Simulation summary

[SG4] cadmium metavanadate (CdV₂O₆) (Amm2): conventional cell volume (Z = 2) = 310.9 Å³
[BEEF-vdW] GeGaBiSe (P3m1): conventional cell volume = 121.5 Å³, number of formula units Z = 1, volume per atom = 30.37 Å³
[r2SCAN+rVV10] BiLaO₂I₂ (P4mm): conventional cell volume (Z = 1) = 153.1 Å³
[DFT (r2SCAN)] V2WCo (P4/mmm): conventional cell volume = 53.36 Å³, number of atoms in the cell = 4
[r2SCAN+rVV10] C₈H₁₄N₄O₆P₂ (P1̄): conventional cell volume (68 atoms) = 614.0 Å³
[DFT-PBEsol] Al₈ZnPt₄Ni₆Ti (I4̄): conventional cell volume (40 atoms) = 517.6 Å³
[CHGNet 0.3.0+D3(BJ) (machine-learned potential)] C₄H₁₁NO₂ (P2₁/c): conventional cell volume (72 atoms) = 525.7 Å³
[DFT (r2SCAN)] lanthanum nickel oxide (LaNiO₄) (P1̄): conventional cell volume = 76.81 Å³, number of formula units Z = 1
[hybrid DFT (HSE06)] ScAgF4 (P21/c): conventional cell volume (12 atoms) = 186.1 Å³
[PET-OMAD-S (machine-learned potential)] lanthanum silver silicide (LaAgSi) (Cmcm): conventional cell volume (Z = 4) = 268.6 Å³, volume per atom = 22.38 Å³
[DFT (r2SCAN)] tantalum rhodium antimonide (TaRh₆Sb) (Pmma): conventional cell volume = 236.5 Å³, number of formula units Z = 2
[r2SCAN+rVV10] C₇H₇BF₃KO (Pca2₁): conventional cell volume (80 atoms) = 867.2 Å³